compound; space group; case; functional; remark; result
ScIrCuIn; F-43m; -; r2SCAN; -; "CIELAB lightness L* 71; a* 6; CIELAB b* -3; chroma (C*ab) 7"
InS; P-6m2; -; HSE06 with spin–orbit coupling; -; thermoelectric power of the undoped crystal at 900 K with density-of-states scattering -890 uV/K
LiMn(CO3)2; P-1, no. 2; -; r²SCAN+U; -; "average vibrational frequency of the lithium atoms 283 1/cm; average vibrational frequency of the manganese atoms 268 1/cm; average vibrational frequency of the carbon atoms 1004 1/cm; average vibrational frequency of the oxygen atoms 535 1/cm"
hexagonal MoTe2(0001) grown on t-HfO2(001), lattice match 2; -; -; r²SCAN+rVV10; -; "W_sep 0.339 J/m²; shortest interfacial contact distance 3.31 Å; interface dipole potential -0.188 eV"
Ge3Te2I2; R-3m, no. 166; -; r²SCAN+rVV10; -; calculated band gap 0.8 eV
BaNi(SeO4)2; R-3, no. 148; at 300 kelvin; r²SCAN+U; -; "cubic force at classical thermal amplitudes (% of harmonic) 16; four-phonon percentage of the total scattering rate of heat-carrying phonons 9; coherence contribution to lattice thermal conductivity in percent 10"
Mg2HfSnO6; R3; -; r2SCAN; -; "Hf–O nearest-neighbor distance 2.03 Å; Sn–O nearest-neighbor distance 2.03 Å; Mg–O nearest-neighbor distance 2.04 Å"
CaMgO2 (calcium magnesium dioxide); Pnma, no. 62; -; r2SCAN; -; "single-crystal elastic constant C11 294 GPa; single-crystal elastic constant C12 53.6 GPa; single-crystal elastic constant C13 42.3 GPa; single-crystal elastic constant C22 239 GPa; single-crystal elastic constant C23 67.1 GPa; single-crystal elastic constant C33 285 GPa"
hexagonal gallium(II) telluride; -; Mg_Te, substitution level 1/16; r2SCAN; -; calculated gap between the highest occupied and lowest unoccupied levels 0.000 eV
Ni4AgAl5; P4/mmm; -; r2SCAN; -; V/N 13 Å³ per atom
Cu2C3S3; P-1; Pt substituting for Cu (site 3 of 3), 1 in 8; PBEsol; -; DOS near EF (about ±0.4 eV) 0.244 states/eV per atom
Mg6NiIn2; P-62m, no. 189; -; r2SCAN; -; "magnitude of CQ(In) 214 MHz; position of the highest-frequency peak in the indium NQR spectrum 35.6 MHz"
Ca2Ir2Si2C; C2/m, no. 12; -; r2SCAN; -; "Ca 3d projected DOS at the Fermi level (states/eV per Ca atom) 0.41; Ir 5d projected DOS at the Fermi level (states/eV per Ir atom) 0.57; Si 3p projected DOS at the Fermi level (states/eV per Si atom) 0.43; C 2p projected DOS at the Fermi level (states/eV per C atom) 0.31"
Pd5InP; P4/mmm, no. 123; p-type carriers; r²SCAN with spin–orbit coupling; The undoped crystal's own electrons and holes change the coefficient by 10 μV/K or more up to 10²¹ per cm³ at 300 K, up to 10²¹ at 600 K and up to 10²¹ at 900 K, and the second set's often at heavier doping and lower temperature too. Those values, of which some even have their sign reversed, hang on the overlap, and on giving electrons and holes the same relaxation time. r2SCAN can close a real gap; "Seebeck coefficient S at room temperature and doping concentration 1e+18 cm⁻³ -1 uV/K; Seebeck coefficient S at room temperature and doping concentration 1e+19 cm⁻³ -1 uV/K; Seebeck coefficient S at room temperature and doping concentration 1e+20 cm⁻³ -1 uV/K; Seebeck coefficient S at room temperature and doping concentration 1e+21 cm⁻³ -1 uV/K"
Hf2ZrNiPt2Al3; Amm2; -; r2SCAN; -; "DOS(EF) (with SOC) 0.22 per eV per atom; spin-orbit-corrected cohesive energy E_coh 5.79 eV atom⁻¹"
MnSc2Se4; C2/m; -; r2SCAN; -; "1D u_rms(Mn) at 0 K 0.053 Å; 1D u_rms(Sc) at 0 K 0.047 Å; 1D u_rms(Se) at 0 K 0.042 Å"
LiBa2AlS4; P21/m, no. 11; -; r2SCAN; -; "a 7.236 Å; b 6.989 Å; cell parameter along the c axis 8.249 Å"
Ca2Ni3Ir; R-3m, no. 166; -; r2SCAN; -; "d(log moment)/d(log volume) 7.73; inverse volume compressibility 121 GPa"
Sc3Cu2Ga7; R-3m, no. 166; -; r2SCAN; -; "CIELAB lightness L* 81; a* 1; CIELAB b* 0.00; chroma (C*ab) 1"
LiAlB4C4; Cmce; -; r2SCAN; -; E_f -0.2 eV atom⁻¹
Ba2Au3InBi4; P-4m2, no. 115; -; r²SCAN+rVV10; -; "ε″ (interband, 3 eV) 14; ε″ (interband, 5 eV) 6.6"
LiAgGa2Se3Te; P1, no. 1; -; PET-MAD-S 1.6 (machine-learned potential); -; lowest optical-branch frequency at the BZ center (negative for an imaginary mode) 44.19 1/cm
Fe6OF11; P1, no. 1; -; r²SCAN+U shifted to the HSE06 gap; -; "long-wavelength limit of the optical refractive index n∞ 1.65; electronic contribution to the dielectric constant 2.72; refractive index at 589 nm 1.68; optical anisotropy Δn in the long-wavelength limit 0.119; birefringence Δn at 589 nm 0.158; absorption threshold for vertical transitions at α = 1 μm⁻¹ 1.99 eV"
Ti2TaO2N; P-6m2, no. 187; -; r2SCAN; -; "modulus of rigidity 159 GPa; modulus of elasticity 393 GPa"